DFT results

* thallium bismuth telluride TlBiTe2 (R-3m), vacant tellurium site (Vac_{Te}): r²SCAN+rVV10 with HSE06 band edges (remark: further charges may be stable) zero-phonon line (ZPL) for electron capture at q = +1 0.35 eV, dFC (electron capture, initial charge state +1) 0.28 eV, ⟨ħω⟩ (e⁻ capture, initial q = +1) 8 meV, Huang–Rhys factor (lower bound) for electron capture in the +1 charge state 34.7, classical barrier for electron capture by multiphonon emission at a center of charge +1 0.00 eV
* intermetallic CoIr3 (I4/mmm): DFT (r2SCAN) 3d-projected electron count per Co site in the occupied bands 7.6, occupied Co 3d band center relative to the Fermi level -2.86 eV, 5d-projected electron count per Ir site in the occupied bands 7.9, occupied Ir 5d band center relative to the Fermi level -3.72 eV
* intermetallic Ba4Sr2Au (C2/m): DFT (r2SCAN) elastic stiffness C46 -0.2 GPa
* potassium sodium gadolinium fluoride K2NaGdF6 (Fm-3m): DFT (r2SCAN) computed energy gap 6.16 eV